DFT results

Within DFT-r2SCAN, cubic MnSb3 (space group No. 204) is found to have an elastic shear modulus of 29 GPa and a Young's modulus E of 70 GPa.
Within DFT-r2SCAN, BaSrCa2 (space group F-43m) is found to have an elastic shear modulus of 8.7 GPa, a Young's modulus E of 21.4 GPa, a Poisson's ratio of 0.23, a crystal density of 2.51 g/cm³, a bulk modulus of elasticity of 13.3 GPa and an A^U of 2.4.
Within r2SCAN+U+rVV10, monoclinic CuSi2O5 (space group No. 10) is found to have an elastic shear modulus of 38 GPa and a Young's modulus E of 94 GPa.
Within DFT-r2SCAN, tetragonal Y2CuAl (space group No. 123) is found to have an elastic shear modulus of 40.5 GPa, a Young's modulus E of 102 GPa, a Poisson's ratio of 0.26, a crystal density of 5.01 g/cm³, a bulk modulus of elasticity of 69.2 GPa and an A^U of 0.34.
Within DFT-r2SCAN, YScMn2Si2C (space group Cm) is found to have an elastic shear modulus of 69.6 GPa, a Young's modulus E of 171 GPa, a Poisson's ratio of 0.23, a crystal density of 4.78 g/cm³, a bulk modulus of elasticity of 105 GPa and an A^U of 0.60.
orthorhombic VRhPt4 (space group No. 36) was studied in DFT-r2SCAN, where its elastic shear modulus equals 114 GPa, its Young's modulus E equals 296 GPa, its Poisson's ratio equals 0.30, its crystal density equals 17.7 g/cm³, its bulk modulus of elasticity equals 249 GPa and its A^U equals 0.47.
Within DFT-r2SCAN, monoclinic SrGa2O4 (space group No. 14) is found to have an elastic shear modulus of 38 GPa and a Young's modulus E of 98 GPa.
Ca4Zn3Si (space group Pmm2) was studied in DFT-r2SCAN, where its elastic shear modulus equals 23.5 GPa, its Young's modulus E equals 58.7 GPa, its Poisson's ratio equals 0.25, its crystal density equals 3.10 g/cm³, its bulk modulus of elasticity equals 38.7 GPa and its A^U equals 0.27.
Within DFT-r2SCAN, hexagonal Ca3As2P (space group No. 189) is found to have an elastic shear modulus of 34 GPa and a Young's modulus E of 84 GPa.
Within DFT-r2SCAN, Cs2SiF6 (space group Fm-3m) is found to have an elastic shear modulus of 7.2 GPa, a Young's modulus E of 19.2 GPa, a Poisson's ratio of 0.34, a crystal density of 3.86 g/cm³, a bulk modulus of elasticity of 19.9 GPa and an A^U of 0.00.
Within DFT-r2SCAN, monoclinic Ca2ScTaO6 (space group No. 11) is found to have an elastic shear modulus of 96.7 GPa, a Young's modulus E of 243 GPa, a Poisson's ratio of 0.26, a crystal density of 5.46 g/cm³, a bulk modulus of elasticity of 166 GPa and an A^U of 0.07.
Within r2SCAN+rVV10, monoclinic CsCu3TiSe4 (space group No. 11) is found to have an elastic shear modulus of 12.2 GPa, a Young's modulus E of 32.1 GPa, a Poisson's ratio of 0.31, a crystal density of 5.29 g/cm³, a bulk modulus of elasticity of 25.7 GPa and an A^U of 4.9.
Within DFT-r2SCAN, La2Pt3AgSi4 (space group P-4m2) is found to have an elastic shear modulus of 64.6 GPa, a Young's modulus E of 168 GPa, a Poisson's ratio of 0.30, a crystal density of 9.66 g/cm³, a bulk modulus of elasticity of 141 GPa and an A^U of 0.29.
Within r2SCAN+rVV10, La3AuTe2 (space group C2/m) is found to have an elastic shear modulus of 20.4 GPa, a Young's modulus E of 54.7 GPa, a Poisson's ratio of 0.34, a crystal density of 7.38 g/cm³, a bulk modulus of elasticity of 58.3 GPa and an A^U of 1.4.
monoclinic Cr4AlSiB4 (space group No. 10) was studied in DFT-r2SCAN, where its elastic shear modulus equals 185 GPa and its Young's modulus E equals 443 GPa.
Within DFT-r2SCAN, tetragonal La2NbPt3Si4 (space group No. 115) is found to have an elastic shear modulus of 60.5 GPa, a Young's modulus E of 159 GPa, a Poisson's ratio of 0.32, a crystal density of 9.43 g/cm³ and a bulk modulus of elasticity of 145 GPa.